Calculated properties

Sn2CuIn (P4/mmm) | DFT (PBEsol) | volume of the unit cell (4 atoms): 88.61 Å³ | volume per atom: 22.15 Å³
Y2GeP (Cmcm, #63) | r2SCAN meta-GGA | unit cell volume: 367.5 Å³ | number of formula units Z: 4 | volume per atom: 22.97 Å³
Sn4GeTe5 (I4) | SevenNet-l3i5 (machine-learned potential) | cell volume V: 643.7 Å³ | number of atoms in the cell: 20
rubidium calcium chloride (P4/mbm, #127) | WC | unit-cell volume: 293.7 Å³ | number of formula units Z: 2
MnRh2Ti (Fm-3m) | DFT (PBE) | volume of the unit cell: 232.0 Å³ | number of formula units Z: 4
t-hafnia | SevenNet-0+D3(BJ) (machine-learned potential) | unit cell volume (6 atoms): 66.13 Å³
In2Al2NSb3 (Pmm2, #25) | DFT (PBEsol) | volume of the unit cell: 203.7 Å³ | number of formula units Z: 1
Ca8Ge (Fm-3m, #225) | r2SCAN meta-GGA | cell volume V (36 atoms): 1489 Å³
LaGeAsO6 (P-6c2) | r2SCAN meta-GGA | unit cell volume (Z = 2): 220.9 Å³
CrAlGa3 (R-3m) | SCAN | cell volume V (hexagonal axes): 262.3 Å³ | number of formula units Z: 3
RbEuBeF6 (P2_1/m, #11) | r2SCAN meta-GGA | unit cell volume: 256.5 Å³ | number of formula units Z: 2
Ge2SbGaS5 (P3m1, #156) | DFT-LDA | conventional cell volume (9 atoms): 174.7 Å³ | volume per atom: 19.42 Å³
TaCu4Al3 (P4/mmm, #123) | PET-OMat-S (machine-learned potential) | cell volume (8 atoms): 108.6 Å³
BaHf3S6 (C2/m) | DFT (PBEsol) | unit cell volume (Z = 2): 493.6 Å³ | volume per atom: 24.68 Å³
RhSnTe (Pbca) | r2SCAN meta-GGA | conventional cell volume: 534.5 Å³ | number of atoms in the cell: 24
Na2SrSiO4 (I-42m) | r2SCAN meta-GGA | cell volume V (16 atoms): 209.0 Å³ | volume per atom: 13.06 Å³